Compound  Symmetry  Case  Method  Peak relaxation-time-normalized power factor at 300 K [×10¹⁰ W/(m K² s)]  Peak relaxation-time-normalized power factor at 600 K [×10¹⁰ W/(m K² s)]  Peak relaxation-time-normalized power factor at 900 K [×10¹⁰ W/(m K² s)]
Ag₂AlBS₄  #82  conduction electrons  r2SCAN with spin–orbit coupling  6.0  27  50